DFT results

Q: What does DFT (r2SCAN) give for RhGaAl2 (space group Cmcm)?
A: The ΔE_hull is 81 meV per atom, the crystal binding energy relative to isolated atoms is 4.44 eV atom⁻¹, the N(EF) is 0.28 per eV per atom, the bare linear specific-heat coefficient γb is 2.60 mJ/(mol K²) and the density ρ is 6.23 g cm⁻³.

Task: estimate the DFT (r2SCAN) result for NbFe4Ni15 (space group P4/mmm).
Answer: ΔE_hull 19 meV per atom, crystal binding energy relative to isolated atoms 4.89 eV atom⁻¹, N(EF) 0.57 per eV per atom, bare linear specific-heat coefficient γb 26.8 mJ/(mol K²) and density ρ 8.95 g cm⁻³

Q: What does r2SCAN+rVV10 give for ZrI2Br (space group Ama2)?
A: The ΔE_hull is 10 meV per atom, the crystal binding energy relative to isolated atoms is 3.85 eV atom⁻¹, the N(EF) is 0.14 per eV per atom, the bare linear specific-heat coefficient γb is 1.28 mJ/(mol K²), the density ρ is 4.90 g cm⁻³ and the DFT+SOC formation energy is -1.248 eV atom⁻¹.

Task: estimate the DFT (r2SCAN) result for ZrMnRh4Zn2 (space group P4/mmm).
Answer: ΔE_hull 0.0 meV per atom, crystal binding energy relative to isolated atoms 4.87 eV atom⁻¹, N(EF) 0.46 per eV per atom, bare linear specific-heat coefficient γb 8.64 mJ/(mol K²) and density ρ 9.90 g cm⁻³

Q: What does DFT (r2SCAN) give for Sc6RhBi2 (space group P-62m)?
A: The ΔE_hull is 10 meV per atom, the crystal binding energy relative to isolated atoms is 4.47 eV atom⁻¹, the N(EF) is 0.58 per eV per atom, the bare linear specific-heat coefficient γb is 12.33 mJ/(mol K²), the density ρ is 6.27 g cm⁻³ and the DFT+SOC formation energy is -0.657 eV atom⁻¹.

Task: estimate the r2SCAN+rVV10 result for La3Sb2Te (space group Immm).
Answer: ΔE_hull 0.0 meV per atom, crystal binding energy relative to isolated atoms 5.14 eV atom⁻¹, N(EF) 0.35 per eV per atom, bare linear specific-heat coefficient γb 4.86 mJ/(mol K²), density ρ 6.33 g cm⁻³ and DFT+SOC formation energy -1.673 eV atom⁻¹

Task: estimate the DFT (r2SCAN) result for Nb3CAs (space group Cmcm).
Answer: ΔE_hull 7 meV per atom, crystal binding energy relative to isolated atoms 6.63 eV atom⁻¹, N(EF) 0.44 per eV per atom, bare linear specific-heat coefficient γb 5.25 mJ/(mol K²) and density ρ 8.18 g cm⁻³

Q: What does DFT (r2SCAN) give for Ti2NbGe2 (space group P4/mbm)?
A: The ΔE_hull is 19 meV per atom, the crystal binding energy relative to isolated atoms is 5.39 eV atom⁻¹, the N(EF) is 0.47 per eV per atom, the bare linear specific-heat coefficient γb is 5.50 mJ/(mol K²) and the density ρ is 6.87 g cm⁻³.

Task: estimate the DFT (r2SCAN) result for Y2Cu3ZnGa4 (space group P-4m2).
Answer: ΔE_hull 0.0 meV per atom, crystal binding energy relative to isolated atoms 3.78 eV atom⁻¹, N(EF) 0.36 per eV per atom, bare linear specific-heat coefficient γb 8.4 mJ/(mol K²) and density ρ 6.95 g cm⁻³

Task: estimate the DFT (r2SCAN) result for LaGaAl2 (space group Ama2).
Answer: ΔE_hull 33 meV per atom, crystal binding energy relative to isolated atoms 4.03 eV atom⁻¹, N(EF) 0.32 per eV per atom, bare linear specific-heat coefficient γb 3.04 mJ/(mol K²) and density ρ 4.92 g cm⁻³

Task: estimate the DFT (r2SCAN) result for Sr3Mg4Au4 (space group Immm).
Answer: ΔE_hull 3 meV per atom, crystal binding energy relative to isolated atoms 3.00 eV atom⁻¹, N(EF) 0.42 per eV per atom, bare linear specific-heat coefficient γb 11.0 mJ/(mol K²), density ρ 6.93 g cm⁻³ and DFT+SOC formation energy -0.655 eV atom⁻¹

Task: estimate the DFT (r2SCAN) result for Hf2ZnN (space group Cmcm).
Answer: ΔE_hull 41 meV per atom, crystal binding energy relative to isolated atoms 5.84 eV atom⁻¹, N(EF) 0.39 per eV per atom, bare linear specific-heat coefficient γb 3.72 mJ/(mol K²), density ρ 12.11 g cm⁻³ and DFT+SOC formation energy -1.093 eV atom⁻¹